formula & theory & electron barrier from the lower sheet into the upper [eV] \\
\hline
CdI2/MgPSe3 heterobilayer & r2SCAN+rVV10 with HSE06 band edges & 0.00465 \\
ZnPS3/GeSe heterobilayer & r2SCAN+rVV10 with HSE06 band edges & -0.168 \\
WSeTe/MoSSe heterobilayer & r2SCAN+rVV10 with HSE06 band edges & 0.421 \\